O$_6$PbSn$_2$Sr (I$\bar{4}$2m) / DFT (PBE) / unit cell volume 276.7 Å³ / number of formula units Z 2 / volume per atom 13.84 Å³